Compound, Symmetry, System, Method, D(E) averaged from about 0.2 eV below to about 0.2 eV above E_F [states/eV per atom], Elastic strain energy [meV per atom], Uniaxial tensile stress (negative in compression) [GPa]
vanadium aluminium carbide MAX phase, P6₃/mmc, [11̄00] axis strained uniaxially by +3%, HSE06, 0.442, 9.552, 8.498